First-principles data

Ga$_{2}$MgTe$_{4}$ (I$\bar{4}$2m) | DFT-r2SCAN | magnetic moment: 0.00 μB per formula unit
NbV3Sb4O20 (P2) | r²SCAN+rVV10 | magnetic moment: 0.00 μB per formula unit
MnTiAsP (P3m1) | DFT-PBE (remark: another spin order may be lower) | magnetic moment: 2.97 μB per formula unit
CuMgTeSe3 (P21) | DFT-r2SCAN | magnetic moment: 0.00 μB per formula unit
ScGaB$_{2}$O$_{6}$ (R$\bar{3}$) | DFT-r2SCAN | magnetic moment: 0.00 μB per formula unit
Nb$_{3}$P (P4$_{2}$/n) | DFT-r2SCAN | magnetic moment: 0.00 μB per formula unit
AlBN$_{2}$ (I$\bar{4}$2d) | DFT-r2SCAN | magnetic moment: 0.00 μB per formula unit
VNb$_{4}$N$_{5}$ (P6$_{3}$/mmc) | DFT-r2SCAN | magnetic moment: 0.00 μB per formula unit
Rh3In5SiTe (Fmm2) | DFT-PBEsol | magnetic moment: 0.00 μB per formula unit
NiV$_{12}$ (R$\bar{3}$m) | DFT-r2SCAN (remark: the magnetic order is undecided) | magnetic moment: 1.2 μB per formula unit
Sn$_{3}$Zr$_{5}$B (P6$_{3}$/mcm) | DFT-r2SCAN | magnetic moment: 0.00 μB per formula unit
lead iodide (Fm$\bar{3}$m) | DFT-r2SCAN | magnetic moment: 0.00 μB per formula unit
GdSbO4 (I41/a) | DFT-r2SCAN | magnetic moment: 0.00 μB per formula unit
Sr3Sb2O8 (R-3m) | DFT-r2SCAN | magnetic moment: 0.00 μB per formula unit
AlNiNa$_{2}$F$_{7}$ weberite | PBE+U | magnetic moment: 0.00 μB per formula unit
ZnLaSi (P$\bar{6}$m2) | DFT-PBEsol | magnetic moment: 0.00 μB per formula unit